Computed values

rev-vdW-DF2 predicts that RhAl3 intermetallic [P4/nmm] has a cell volume V of 121.5 Å³ and a number of atoms in the cell of 8.
GAM gives barium lanthanum ruthenium oxide (Ba2LaRuO6) [R-3] (remark: not the ground state) a unit-cell volume (hexagonal axes, Z = 3) of 489.5 Å³.
r2SCAN+D4 predicts that dilithium diselenide (Li2Se2) [P63/mmc] has a unit cell volume of 153.6 Å³, a number of formula units Z of 2 and a volume per atom of 19.20 Å³.
r²SCAN predicts that ZrSeS [P3m1] has a cell volume of 76.35 Å³ and a number of formula units Z of 1.